DFT results

Within r2SCAN meta-GGA, Nb4SnB2P (P-6m2) is found to have a DOS(EF) of 0.37 per eV per atom. Within r2SCAN meta-GGA, Mg5Cr7O16 (C2221) is found to have an E_hull (compound itself excluded from the hull) of 3 meV per atom. Within r2SCAN meta-GGA, monoclinic calcium gallium tantalum oxide (Ca2GaTaO6) (C2/m) is found to have a Vzz(Ca) of -2.52 ×10²¹ V/m², an EFG asymmetry parameter η at the Ca site of 0.43, a Ca quadrupolar coupling magnitude of 2.48 MHz, a position of the highest-frequency peak in the calcium NQR spectrum of 0.522 MHz, a Vzz(Ga) of 0.92 ×10²¹ V/m² and an EFG asymmetry parameter η at the Ga site of 0.98. tetragonal Li-La-Al-Sn compound Li3La2AlSn4 (P-4m2) was studied in r2SCAN meta-GGA, where its ρλ along the worst axis equals 243 ×10⁻¹⁶ Ω m².